Calculations on CsMo3O8 (P-3m1) with r2SCAN+U yield an average QTAIM charge of Cs of 0.91 e, an average QTAIM charge of Mo of 2.56 e and an average QTAIM charge of O of -1.08 e.
With GGA-PBEsol, we obtain for the HfWO4(100) surface (Cmmm, no. 65) (film 6.8 angstroms in thickness) a near-Fermi-level density of states (DOS, window half-width ≈ 0.2 eV) of 0.358 states/eV per atom.
Calculations on C4H10N4S2 (P2_1/c, no. 14) with r2SCAN with spin–orbit coupling yield a spin splitting of the valence band of 0.00 meV, a linear spin-splitting coefficient for holes of 0.00 eV Å, an energy separation of the spin-split conduction bands of 0.00 meV and a coefficient α of the linear-in-k spin splitting in the conduction band of 0.00 eV Å.
Calculations on MgCd2ZnTe4 (I-4, no. 82) with r2SCAN+rVV10 and r2SCAN yield a dimensionless Fröhlich coupling strength for electrons of 0.371, an electron-polaron binding energy Eb of 8.7 meV, an effective mass of the electron polaron of 0.14 m₀, a hole Fröhlich parameter αh of 0.811, an E_bind of the hole polaron of 19 meV and a polaron effective mass mp* (holes) of 0.84 m₀.